Calculated properties

LiRuF4 [P21/c] / r2SCAN meta-GGA / minimum ruthenium–fluorine bond distance d_min: 1.96 Å / minimum lithium–fluorine bond distance d_min: 2.01 Å
ScAmSe3 [Cmcm] / r2SCAN meta-GGA / g(EF): 0.56 per eV per atom
hexagonal CaBi2O7B2 [P63/m] / r2SCAN+rVV10 / density: 6.77 g/cc / E_compound − E_competing phases: 6 meV atom⁻¹ / atomization energy per atom: 5.63 eV per atom
Ca2Rh4ZnSn3 [P-4m2] / r2SCAN meta-GGA / C_abs/V of a small sphere in water (400–700 nm): 24 μm²/μm³ / C_abs/V of a small sphere in water (700–1350 nm): 5.4 μm²/μm³
tetragonal InPt7Si2 [I4/mmm] / r2SCAN meta-GGA / unscreened free-electron (Drude) plasma energy: 4.50 eV / lowest principal unscreened plasma frequency: 4.32 eV / lowest plasmon energy: 17.78 eV / quasi-static Q_LSPR (−ε1/ε2) at 633 nm: 0.16 / solar absorptance of an opaque sample: 39 % / T_vis of a 10 nm film: 20 %
tetragonal BiTiZr [P4/nmm] / r2SCAN meta-GGA / nearest-neighbour Ti–Ti distance: 2.83 Å / minimum titanium–bismuth bond distance d_min: 2.89 Å / minimum zirconium–bismuth bond distance d_min: 2.99 Å
monoclinic Zr2Hf3CaN6 [C2/m] / r2SCAN meta-GGA / mean Ca Bader volume: 10.5 Å^3 / mean Hf Bader volume: 10.8 Å^3 / mean Zr Bader volume: 12.3 Å^3 / mean N Bader volume: 13.0 Å^3
gamma-PdCl2 / r2SCAN+rVV10 and r2SCAN / electron–LO-phonon coupling constant αe: 0.140 / polaron binding energy for electrons: 5.0 meV / electron-polaron mass m_pol: 0.66 m_0 / hole–LO-phonon Fröhlich coupling αh: 0.203 / hole polaron binding energy: 7.3 meV / m* (hole polaron): 1.6 m_0
MgB2C2 [Pnnm] / r2SCAN meta-GGA / effective LO phonon energy ħω_LO: 77 meV
orthorhombic Rh2NiMg3 [Cmmm] / r2SCAN meta-GGA / net magnetic moment μ: 0.00 μ_B/atom
monoclinic Ga2AuPd [P21/m] / r2SCAN meta-GGA / Pd-site Vzz: -1.92 ×10²¹ V/m² / absolute value of eQV_zz/h at the palladium nucleus: 30.7 MHz / highest nuclear quadrupole resonance frequency of palladium: 8.95 MHz
LaPtSb [P63mc], neutral La vacancy, 24-atom cell / OFR2 (remark: doubtful: the cell isn't fully relaxed) / electronic DOS in a window of about ±0.4 eV centered on the Fermi energy: 0.485 states/eV per atom
antifluorite Mg2Ge, single point on the r2SCAN geometry / HSE06 with spin-orbit coupling / computed Eg: 0.44 eV [measured: band gap 0.55 eV (cubic)]
W7MoSe16 [P-6m2], Se on Mo's site, in the growth that favours it most / r2SCAN+rVV10 with HSE06 band edges / formation energy with the Fermi level at midgap: 2.91 eV
fcc Ag(100)/trigonal SrZn2P2(10-11), coincidence cell 2 / r2SCAN+rVV10 (remark: this method failed a lab check: work of separation) / W_sep: 1.01 J/m^2
Rb2PbInCl5 [Cmc21] / r2SCAN+rVV10 / Pb-site Vzz: 6.76 ×10²¹ V/m² / ηQ(Pb): 0.66 / In-site Vzz: -6.45 ×10²¹ V/m² / ηQ(In): 0.32 / absolute value of eQV_zz/h at the indium nucleus: 120 MHz / highest nuclear quadrupole resonance frequency of indium: 19.9 MHz
rhombohedral Cd7S6Te [R-3m] / PET-MAD-S 1.6 (machine-learned potential) / minimum optical phonon frequency ω_min at the Γ point (imaginary modes negative): 31.80 1/cm
Nb2Co3Ir3 [Pmmm] / r2SCAN meta-GGA / maximum ρλ over the transport axes: 24.3 ×10⁻¹⁶ Ω m²
O-form P2O5, at T = 600 K / r2SCAN meta-GGA / median heat-carrier speed: 2.6 km/s
orthorhombic Sn2BaS5 [Pccn] / HSE06 hybrid DFT / ΔEf: -0.94 eV per atom
hexagonal Ba2Ge5Si3O18 [P-6] / r2SCAN meta-GGA / conduction-band effective mass: 0.51 m_0
tetragonal Au4IrY5 [P4/mmm] / r2SCAN meta-GGA / unscreened free-electron (Drude) plasma energy: 4.98 eV / lowest principal unscreened plasma frequency: 4.21 eV / lowest plasmon energy: 11.43 eV / quasi-static Q_LSPR (−ε1/ε2) at 633 nm: 0.44 / solar absorptance of an opaque sample: 38 % / T_vis of a 10 nm film: 52 %
orthorhombic GaZn2O2N [Cmc21], interstitial H atom, growth conditions most conducive to defect formation / r2SCAN with HSE06 band edges / formation energy with the Fermi level at midgap: 0.55 eV
hexagonal Al3PtRhNiZr3 [P-6] / r2SCAN meta-GGA / avg. Im ε_inter for λ from 800 to 2500 nm: 30